Computed values

- rhombohedral BaRh2Si [R-3m]: PBEsol+DMFT electronic specific heat coefficient Cel/T 4.580 mJ/(mol K²)
- orthorhombic Sc4Cu3Au [Pmmm]: DFT (r2SCAN) distance to the convex hull 12 meV atom⁻¹, cohesive energy 4.32 eV atom⁻¹, DOS at the Fermi level 0.64 per eV per atom, Sommerfeld parameter γ from the bare DOS at EF 12.00 mJ/(mol K²), density 6.69 g cm⁻³, formation energy E_f calculated with spin–orbit coupling (SOC) -0.427 eV atom⁻¹